First-principles data

compound & space group & case & theory & result \\
\hline
Cu2ZnSiS2Te2 & C2, monoclinic & -0.75% biaxial strain in the (001) plane & r2SCAN & lowest Γ-point phonon frequency excluding acoustic modes (imaginary reported as negative) 67.72 cm-1 \\
BaCuNpSe3 & P2_1/m, monoclinic & - & r2SCAN+rVV10 & m*_DOS (electrons) 0.30 mₑ; effective conduction band density of states (300 K) 4.1e+18 cm⁻³; E(next same-spin CB) − E(lowest CB) 0.37 eV; energy distance to the bottom of the conduction band of opposite spin 0.33 eV; hole mass 1.1 mₑ; valence-band density-of-states effective mass 1.0 mₑ \\